## LaMg2Ni9 (R-3m), (01-18) surface
DFT-r2SCAN results
specific surface energy: 1.79 J/m²

## ScHfCu2As3 (R3m), (01-15) surface
DFT-r2SCAN results
specific surface energy: 0.65 J/m²

## tetragonal germanium(IV) oxide, (310) facet
DFT-r2SCAN results
specific surface energy: 1.41 J/m²

## Ti3GaN (P4/mbm), (100) surface, 11.3 Å film
DFT-PBEsol results
specific surface energy: 2.32 J/m²

## Co$_{3}$Ni$_{2}$Pt (P3m1), (11-20) facet, slab thickness = 3.8 Å
HSEsol results
remark: doubtful: it includes the strain energy of another functional's geometry
specific surface energy: 1.96 J/m²

## VPt (P4/mmm), (110) surface, 17.0 Å film
MACE-MPA-0 (machine-learned potential) results
specific surface energy: 2.45 J/m²

## Bi$_{4}$Pb$_{7}$Se$_{13}$ (C2/m), (001) facet
DFT-r2SCAN results
specific surface energy: 0.17 J/m²

## YCo4B (P6/mmm), (10-12) surface
DFT-r2SCAN results
specific surface energy: 2.30 J/m²

## AlAuTe$_{2}$ (I-42d), (110) facet
DFT-r2SCAN results
specific surface energy: 0.20 J/m²

## Cu$_{3}$Li$_{2}$ (P-1), (101) facet
DFT-r2SCAN results
specific surface energy: 0.89 J/m²

## Ag$_{2}$CuFeO$_{4}$ (P2/m), (010) facet
r²SCAN+U results
remark: may be polar
specific surface energy: 1.01 J/m²

## AgCu$_{4}$ (P4/nmm), (110) facet, slab thickness = 7.6 Å
EAM (force field) results
specific surface energy: 1.17 J/m²